| formula | space group | case | theory | median free path (heat carriers) [nm] | median speed (heat carriers) [km/s] | median lifetime (heat carriers) [ps] |
|---|---|---|---|---|---|---|
| Mg2GaCr3S8 | R-3m | at 300 K | r2SCAN meta-GGA | 130 | 3.4 | 33 |
| Ga8BiAs7 | F-43m | at 600 K | r2SCAN meta-GGA | 50 | 2.3 | 29 |
| In2AlCrO6 | R3 | at 600 K | r2SCAN+U | 43 | 3.7 | 10 |
| CsTbCdTe3 | Cmcm | at 300 K | r2SCAN+rVV10 | 16 | 1.3 | 12 |
| CsAgUTe3 | Cmcm | at 300 K | r2SCAN+rVV10 | 18 | 1.3 | 15 |
| spinel Ho2MgSe4 | - | at 600 K | r2SCAN+rVV10 | 49 | 1.8 | 20 |
| ZnCr5S8 | I-4m2 | at 600 K | r2SCAN meta-GGA | 49 | 3.2 | 13 |
| Ca3AsN | Pnma | at 600 K | r2SCAN meta-GGA | 1.2 | 2.3 | 0.59 |
| SrO | P63/mmc | at 600 K | r2SCAN meta-GGA | 14 | 2.9 | 3.3 |
| CoGeTe3 | R-3 | at 300 K | r2SCAN+rVV10 | 130 | 2.4 | 52 |
| BaNi2Sn2O7 | I4/mmm | at 300 K | r2SCAN+U | 16 | 2.9 | 6.8 |
| AgAlSiTe4 | I-4 | at 300 K | r2SCAN+rVV10 | 78 | 1.7 | 39 |
| KCr5S8 | C2/m | at 300 K | r2SCAN meta-GGA | 11 | 2.6 | 4.8 |
| LiCaNiF6 | P-31c | at 300 K | r2SCAN+U | 17 | 2.9 | 5.4 |
| KSrBe2(BO3)2F | P6_3/m | at 300 K | r2SCAN meta-GGA | 2.8 | 2.9 | 1.1 |
| Ba2P7Cl | P21/m | at 300 K | r2SCAN+rVV10 | 8.0 | 2.1 | 4.6 |
| KLaO2 | R-3m | at 300 K | r2SCAN meta-GGA | 16 | 2.8 | 5.6 |
| Fr2Ti2O5 | C2/m | at 600 K | r2SCAN+U | 2.4 | 2.0 | 2.3 |
| TbInO3 (terbium indate) | P6_3cm | at 600 K | r2SCAN meta-GGA | 63 | 2.8 | 15 |
| ε-FeSi-type nickel monosilicide | - | at 300 K | r2SCAN meta-GGA | 9.6 | 2.9 | 3.2 |
| CoInCr4Se8 | F-43m | at 600 K | r2SCAN meta-GGA | 14 | 2.2 | 4.3 |
| Nd2SiO4Se | Pbcm | at 600 K | r2SCAN meta-GGA | 5.1 | 2.0 | 2.6 |
| NiGa2Cl8 | C2/c | at 300 K | r2SCAN+U+rVV10 | 11 | 1.7 | 6.1 |
| BaNiMo2O8 | R-3 | at 600 K | r2SCAN+U | 3.4 | 2.1 | 1.5 |